Task: estimate the r2SCAN meta-GGA result for tetragonal YRuIn$_{5}$ [P4/mmm].
Answer: conventional cell volume 160.4 Å³, number of atoms in the cell 7 and volume per atom 22.92 Å³

Task: estimate the rSCAN result for orthorhombic W$_{2}$RuCu [Cmmm].
Answer: conventional cell volume 113.0 Å³ and number of formula units Z 2

Q: What does rev-vdW-DF2 give for tetragonal LaInTe$_{2}$ [I4$_{1}$/amd]?
A: The conventional cell volume (Z = 4) is 571.0 Å³.

Q: What does PET-OMat-S (machine-learned potential) give for orthorhombic ordered Zn$_{0.5}$Cd$_{0.5}$S$_{0.25}$Se$_{0.5}$Te$_{0.25}$ [Amm2]?
A: The conventional cell volume (16 atoms) is 435.6 Å³ and the volume per atom is 27.23 Å³.

Q: What does PBE+D3(BJ) give for trigonal ordered In$_{0.25}$Ga$_{0.75}$Se$_{0.75}$S$_{0.25}$ [P3m1]?
A: The conventional cell volume is 198.9 Å³ and the number of atoms in the cell is 8.

Task: estimate the r2SCAN meta-GGA result for NiAs-type SnCu.
Answer: conventional cell volume (4 atoms) 74.40 Å³

Q: What does DFT (PBEsol) give for YSc3InN5 [Cm]?
A: The conventional cell volume (20 atoms) is 241.5 Å³ and the volume per atom is 12.07 Å³.

Q: What does r2SCAN meta-GGA give for triclinic Ca$_{17}$CuMo$_{6}$O$_{35}$F [P1]?
A: The conventional cell volume (Z = 1) is 827.4 Å³.

Task: estimate the MACE-MPA-0+D3(BJ) (machine-learned potential) result for cubic ordered Ba$_{0.5}$Ca$_{0.5}$ZrO$_{3}$ [Fm$\bar{3}$m].
Answer: conventional cell volume 587.3 Å³, number of atoms in the cell 40 and volume per atom 14.68 Å³

Q: What does MACE-MPA-0 (machine-learned potential) give for orthorhombic MnSn$_{2}$TaO$_{8}$ [Cmmm]?
A: The conventional cell volume is 288.9 Å³ and the number of formula units Z is 2.

Task: estimate the HSE06 hybrid DFT result for tetragonal SrCa$_{3}$Cu$_{2}$ [P4mm].
Answer: conventional cell volume 189.9 Å³, number of formula units Z 1 and volume per atom 31.65 Å³

Q: What does WC give for tetragonal Li$_{2}$PbGeS$_{4}$ [I$\bar{4}$2m]?
A: The conventional cell volume is 330.6 Å³ and the number of atoms in the cell is 16.

Q: What does r2SCAN meta-GGA give for cubic Mn$_{6}$RuSn [Fm$\bar{3}$m]?
A: The conventional cell volume (Z = 4) is 485.4 Å³.

Q: What does PET-MAD-S 1.6 (machine-learned potential) give for B4 magnesium selenide?
A: The conventional cell volume (4 atoms) is 105.6 Å³ and the volume per atom is 26.39 Å³.

Task: estimate the r2SCAN meta-GGA result for cubic BaAcMnFeO$_{6}$ [F$\bar{4}$3m].
Answer: conventional cell volume (Z = 4) 489.6 Å³ and volume per atom 12.24 Å³

Task: estimate the PET-OMat-S (machine-learned potential) result for cubic MgTiPtPd [F$\bar{4}$3m].
Answer: conventional cell volume (Z = 4) 254.7 Å³

Task: estimate the DFT (PBEsol) result for hexagonal Sc$_{2}$CSb [P6$_{3}$/mmc].
Answer: conventional cell volume 139.8 Å³, number of atoms in the cell 8 and volume per atom 17.48 Å³

Task: estimate the r2SCAN meta-GGA result for orthorhombic CaCrO$_{4}$·H$_{2}$O [Pbca].
Answer: conventional cell volume 815.8 Å³ and number of formula units Z 8

Q: What does DFT (PBEsol) give for tetragonal Mn$_{2}$PtNi$_{5}$ [P4/mmm]?
A: The conventional cell volume (Z = 1) is 91.71 Å³.

Task: estimate the r2SCAN+rVV10 result for monoclinic TiMn$_{5}$Ga$_{3}$Sn [Pm].
Answer: conventional cell volume (10 atoms) 151.2 Å³

Q: What does PET-OMat-S (machine-learned potential) give for trigonal Hf$_{4}$Al$_{2}$CN [P$\bar{3}$m1]?
A: The conventional cell volume is 130.2 Å³ and the number of atoms in the cell is 8.

Task: estimate the PET-OMat-S (machine-learned potential) result for B2 AuCd [Pm$\bar{3}$m].
Answer: conventional cell volume 39.00 Å³, number of atoms in the cell 2 and volume per atom 19.50 Å³

Q: What does DFT (PBE) give for cubic In$_{4}$Sb$_{3}$As [P$\bar{4}$3m]?
A: The conventional cell volume is 275.0 Å³ and the number of formula units Z is 1.

Q: What does r2SCAN+rVV10 give for Mg2SiO4 [Fd-3m]?
A: The conventional cell volume (56 atoms) is 520.8 Å³.